Calculated properties

HSE12s predicts that tetragonal intermetallic Hf2Ni (I4/mcm) has a volume of the unit cell of 216.1 Å³ and a number of formula units Z of 4.
r²SCAN gives cubic titanium monoxide (TiO) (Fm-3m) a volume of the unit cell of 79.12 Å³, a number of formula units Z of 4 and a volume per atom of 9.890 Å³.